First-principles data

LaYPd4 (Cmcm) by r²SCAN => CIELAB lightness L* 73, redness (a*) 0.00, CIELAB b* -1, C* 1
BaMg3Sn2 (C2/m) by r²SCAN => average Bader volume of Ba 31.2 Å3, average Bader volume of Mg 10.3 Å3, average Bader volume of Sn 55.5 Å3
Ba2IrNPt (P4/mmm) by r²SCAN+rVV10 => mean imaginary dielectric constant ε₂ due to interband transitions at wavelengths of 800 to 2500 nm 11
As4CdGa4Se (R3m), mobile electrons by r²SCAN+SOC => Seebeck coefficient (1e+18 cm⁻³ doping, 900 K) -280 μV/K, Seebeck coefficient (1e+19 cm⁻³ doping, 900 K) -137 μV/K
SrIn4Sn (P6/mmm), 119Sn Mössbauer spectrum by r²SCAN => Sn isomer shift relative to CaSnO3 or SnO2 2.83 mm/s, Sn Mössbauer ΔEQ 0.94 mm/s, principal EFG component Vzz at the Sn site -11.3 ×10²¹ V/m², asymmetry parameter η of the Sn EFG tensor 0.00
LiO3Ta (P2_13), positive charge carriers (holes) by r²SCAN+SOC => Seebeck coefficient (1e+18 cm⁻³ doping, 300 K) 800 μV/K, Seebeck coefficient (1e+19 cm⁻³ doping, 300 K) 602 μV/K, Seebeck coefficient (1e+20 cm⁻³ doping, 300 K) 404 μV/K, Seebeck coefficient (1e+21 cm⁻³ doping, 300 K) 212 μV/K
ordered Ba0.25Sr0.75O (Cmmm), Sr monovacancy, 4f position, fractional coordinates 0.25, 0.25, 0.5, optimal growth conditions for forming this defect by r²SCAN with HSE06 band edges (remark: further charges may be stable) => formation energy ΔEf with the Fermi level at the center of the bandgap 0.18 eV
Hf4Ir3Mn (I4/mmm) by r²SCAN => total magnetic moment per atom 0.00 Bohr magnetons per atom